Calculations on cubic Co₂ZnSn (space group Fm-3m) with DFT (r2SCAN) yield a conventional cell volume of 212.0 Å³, a number of atoms in the cell of 16 and a volume per atom of 13.25 Å³.
Calculations on monoclinic NaAcGeS₄ (space group P2₁) with DFT-PBEsol yield a conventional cell volume (Z = 2) of 369.7 Å³ and a volume per atom of 26.41 Å³.
With DFT (r2SCAN), we obtain for monoclinic Zr₃Rh₇Si₄ (space group C2/m) a conventional cell volume of 423.4 Å³ and a number of formula units Z of 2.
Calculations on orthorhombic Fe₂MnSi (space group Ama2) with DFT (r2SCAN) yield a conventional cell volume of 188.8 Å³ and a number of formula units Z of 4.
With DFT (r2SCAN), we obtain for monoclinic Rb₂InAlSn₄ (space group P2₁) a conventional cell volume of 513.6 Å³ and a number of formula units Z of 2.
With MACE-MPA-0 (machine-learned potential), we obtain for tetragonal Zr₂Co (space group I4/mcm) a conventional cell volume of 221.6 Å³ and a number of formula units Z of 4.
With DFT (r2SCAN), we obtain for cubic Li₃NbTe₄ (space group P-43m) a conventional cell volume (8 atoms) of 292.2 Å³ and a volume per atom of 36.52 Å³.
With PBE+U, we obtain for tetragonal Sr₃FeMoO₇ (space group I4mm) a conventional cell volume of 333.4 Å³ and a number of atoms in the cell of 24.
With DFT (LDA), we obtain for orthorhombic Hf₂Pd₂Au (space group Cmcm) a conventional cell volume of 341.4 Å³, a number of formula units Z of 4 and a volume per atom of 17.07 Å³.
With hybrid DFT (HSE06), we obtain for monoclinic Na₅AuBr₃Cl (space group Cm) a conventional cell volume of 525.2 Å³, a number of formula units Z of 2 and a volume per atom of 26.26 Å³.
With DFT-PBEsol, we obtain for orthorhombic ordered Al₂S₂Te₀.₅Se₀.₅ (space group Imm2) a conventional cell volume (20 atoms) of 488.6 Å³.
With DFT (LDA), we obtain for HfZrSiGeO8 (space group I-4m2) a conventional cell volume of 264.3 Å³ and a number of formula units Z of 2.